First-principles data

formula  space group  case  theory  remark  largest Ge–ligand distance in the first coordination shell [Å]
Ge2H6O2S  Cmcm  uniaxial strain ε = -1.5% along [010]  HSE06+D3  -  1.517
Ge6SSe3Te2  P3m1  under biaxial strain of +3% in the (0001) plane  DFT-HSE06  doubtful: the result may have an error that comes from the set-up or the analysis  3.114